Simulation summary

Compound & Space group & Method & Result \\
\hline
Cr$_{2}$AlC (chromium aluminum carbide) & R3m & r²SCAN & minimum Cr–C interatomic distance 1.97 Å; minimum Cr–Al interatomic distance 2.67 Å \\
Mg$_{2}$RuZn$_{6}$ intermetallic & C2/m & r²SCAN & minimum Ru–Zn interatomic distance 2.53 Å; nearest-neighbour Zn–Zn distance 2.54 Å; minimum Mg–Zn interatomic distance 2.90 Å \\
HfTcRuSb & F-43m & r²SCAN & minimum Hf–Ru interatomic distance 2.78 Å; minimum Hf–Tc interatomic distance 2.78 Å; minimum Tc–Sb interatomic distance 2.78 Å \\
CePaN2 & R-3m & r²SCAN & minimum Pa–N interatomic distance 2.41 Å; minimum Ce–N interatomic distance 2.62 Å \\
C$_{34}$H$_{8}$Cu$_{4}$F$_{20}$ & P$\bar{1}$ & r2SCAN+rVV10 & minimum C–H interatomic distance 1.08 Å; minimum C–F interatomic distance 1.33 Å; nearest-neighbour C–C distance 1.37 Å; minimum Cu–C interatomic distance 1.98 Å \\
Na$_{4}$HfTe$_{4}$ (sodium hafnium telluride) & I$\bar{4}$2m & r2SCAN+rVV10 & minimum Hf–Te interatomic distance 2.73 Å; minimum Na–Te interatomic distance 3.08 Å \\
C10H10Cd2N4O10 & P21/c & r2SCAN+rVV10 & minimum O–H interatomic distance 0.98 Å; minimum N–H interatomic distance 1.02 Å; minimum C–H interatomic distance 1.08 Å; minimum C–O interatomic distance 1.26 Å; minimum C–N interatomic distance 1.32 Å; nearest-neighbour C–C distance 1.37 Å \\
Sr$_{2}$ZnBiAs (strontium zinc bismuth arsenide) & Cmc2$_{1}$ & r2SCAN+rVV10 & minimum Zn–As interatomic distance 2.43 Å; minimum Zn–Bi interatomic distance 2.70 Å; minimum Sr–As interatomic distance 3.18 Å \\
Y$_{2}$Ag$_{3}$ScTe$_{6}$ (yttrium silver scandium telluride) & C2/m & r2SCAN+rVV10 & minimum Ag–Te interatomic distance 2.86 Å; minimum Sc–Te interatomic distance 2.94 Å; minimum Y–Te interatomic distance 3.07 Å \\
LiAg2ZnCl6 & P1 & r²SCAN & minimum Zn–Cl interatomic distance 2.27 Å; minimum Li–Cl interatomic distance 2.36 Å; minimum Ag–Cl interatomic distance 2.47 Å \\
BaIrAgIn$_{2}$ intermetallic & P4/mmm & r²SCAN & minimum Ir–In interatomic distance 2.55 Å; minimum Ir–Ag interatomic distance 2.71 Å; minimum Ba–Ag interatomic distance 3.60 Å \\
C$_{13}$H$_{4}$O$_{2}$S$_{5}$ & P$\bar{1}$ & r2SCAN+rVV10 & minimum C–H interatomic distance 1.08 Å; minimum C–O interatomic distance 1.22 Å; nearest-neighbour C–C distance 1.35 Å; minimum C–S interatomic distance 1.64 Å \\